With r²SCAN, we obtain for anti-CdCl2-type Y₂C (remark: without LO-TO splitting) a highest Γ-point phonon frequency of 402 cm-1.

Calculations on CdRb₂F₂I₂ (I4/mmm) with WC (remark: without LO-TO splitting) yield a highest Γ-point phonon frequency of 250 cm-1.

Calculations on ordered Ga₀.₅Al₀.₅As (P2/m) with PBEsol (remark: without LO-TO splitting) yield a highest Γ-point phonon frequency of 394 cm-1.

With r²SCAN, we obtain for ZnLi₂SiS₂Se₂ (C2) (remark: without LO-TO splitting) a highest Γ-point phonon frequency of 512 cm-1.

With HSE06, we obtain for Ga₂Au₂ScBa (P3̄m1) (remark: without LO-TO splitting) a highest Γ-point phonon frequency of 215 cm-1.

With r2SCAN+D3(BJ), we obtain for SnClBr₃ (Cc) (on the lattice of PtClBr3) (remark: without LO-TO splitting) a highest Γ-point phonon frequency of 353 cm-1.

Calculations on arsenopyrite-type RhSb₂ with r²SCAN (remark: without LO-TO splitting) yield a highest Γ-point phonon frequency of 232 cm-1.

Calculations on ordered Hg₀.₅Zn₀.₅S₀.₅Se₀.₅ (P3m1) (+1% biaxial strain in the (0001) plane) with r²SCAN (remark: without LO-TO splitting) yield a highest Γ-point phonon frequency of 270 cm-1.

Calculations on UMoO5 (Pcca) with r2SCAN+U (remark: without LO-TO splitting) yield a highest Γ-point phonon frequency of 910 cm-1.

Calculations on BiInY₆O₂ (Fm3̄m) (+0.5% uniaxial strain along [110]) with PBEsol (remark: without LO-TO splitting) yield a highest Γ-point phonon frequency of 383 cm-1.

With PET-OMAD-S+D3(BJ) (machine-learned potential), we obtain for Zn₂Cd₃MgSe₆ (P3m1) (remark: without LO-TO splitting) a highest Γ-point phonon frequency of 319 cm-1.

Calculations on WYN₃ (R3c) with PBEsol (remark: without LO-TO splitting) yield a highest Γ-point phonon frequency of 973 cm-1.